Computed values

compound & symmetry & case & method & remark & result & experiment \\
\hline
tin telluride (Sn$_2$Te$_3$) & R$\bar{3}$m, rhombohedral & neutral B interstitial defect ($\mathrm{B_{i}}$), Sn-rich case, periodic cell with 35 atoms & DFT (r2SCAN) & doubtful: it includes the strain energy of another functional's geometry & ΔE$_f$ 1.57 eV & - \\
barium tin phosphide (Ba$_3$Sn$_2$P$_4$) & P2$_1$/c, monoclinic & - & hybrid DFT (HSE06) & - & N$_v$*K* (electrons, HSE06) 1.8; effective mass m* of electrons along the axis of smallest mass from the HSE06 hybrid functional 0.19 m₀; m$_e$* (HSE06, heaviest direction) 1.53 m₀; minimum vertical separation between the two lowest conduction bands near the CBM (HSE06) 0.04 eV; assured electron complexity factor (HSE06) 1.8; assured DOS mass m$_d$* for electrons from HSE06 0.62 m₀ & - \\
Co-Ni compound CoNi & Pnma, orthorhombic & - & hybrid DFT (HSE06) & doubtful: the cell isn't fully relaxed & electronic density of states near the Fermi level (within about 0.2 eV) 0.423 states/eV per atom; spin polarization near the Fermi level -46.30 %; largest atomic spin magnetic moment 2.147 μB & CoNi (Fm-3m): ordered moment = 1.8 μB (for Co, neutron diffraction) \\
Li$_4$(BH$_4$)(NH$_2$)$_3$ & I2$_1$3, cubic & - & DFT (r2SCAN) & - & phonon free energy at 50 K 187 meV atom⁻¹; phonon free energy at 100 K 186 meV atom⁻¹; phonon free energy at 200 K 182 meV atom⁻¹; phonon free energy at 298 K 172 meV atom⁻¹; phonon free energy at 600 K 118 meV atom⁻¹; phonon free energy at 1000 K 5 meV atom⁻¹ & - \\
Y2ZrRh3 & P-3m1 & - & PET-OMat-S (machine-learned potential) & - & frequency of the lowest Γ-point optical mode (negative values denote imaginary frequencies) 79.53 cm^-1 & - \\
potassium silver platinum fluoride (KAgPtF$_6$) & P$\bar{3}$1c, trigonal & - & r2SCAN + spin-orbit coupling & - & SOC-induced valence-band spin splitting 0.00 meV; valence-band spin-splitting coefficient α 0.00 eV Å; conduction-band spin splitting Δ$_c$ 0.00 meV; spin-splitting parameter α of the conduction band 0.00 eV Å & - \\
Rb$_3$K$_3$OS$_2$ & Fmm2, orthorhombic & - & SevenNet-0 (machine-learned potential) & - & frequency of the lowest Γ-point optical mode (negative values denote imaginary frequencies) -48.22 cm^-1 & - \\
LaOBr on BiBrTe & - & - & r2SCAN+rVV10 with HSE06 band edges & - & conduction-band offset (LaOBr minus BiBrTe) 2.11 eV & - \\